According to r2SCAN, trigonal CaAcOsO6 (P312, #149) has an unsigned on-site spin magnetic moment (Os, w/ SOC) of 0.42 μ_B and a net spin magnetisation including spin-orbit coupling of 0.93 μB per formula unit. At the r2SCAN level, orthorhombic Ca2NpO5 (Cmcm, #63) shows an unsigned on-site spin magnetic moment (Np, w/ SOC) of 0.91 μ_B. At the r2SCAN level, ScNiRhAu (Pmmm) shows an unsigned on-site spin magnetic moment (Ni, w/ SOC) of 0.52 μ_B, an unsigned on-site spin magnetic moment (Rh, w/ SOC) of 0.22 μ_B and a net spin magnetisation including spin-orbit coupling of 0.58 μB per formula unit. According to r2SCAN, Cs8Ag2HgO (P-1) has an unsigned on-site spin magnetic moment (Hg, w/ SOC) of 0.17 μ_B. At the r2SCAN level, tetragonal Y2HfSi2 (P4/mbm, #127) shows an unsigned on-site spin magnetic moment (Hf, w/ SOC) of 0.28 μ_B and a net spin magnetisation including spin-orbit coupling of 0.85 μB per formula unit. According to r²SCAN+U, orthorhombic NiFeSnO4 (Imma, #74) has an unsigned on-site spin magnetic moment (Ni, w/ SOC) of 1.68 μ_B and an unsigned on-site spin magnetic moment (Fe, w/ SOC) of 3.33 μ_B. At the r²SCAN+U level, trigonal Rb3Pb2NiF9 (P-3m1, #164) shows an unsigned on-site spin magnetic moment (Ni, w/ SOC) of 1.74 μ_B.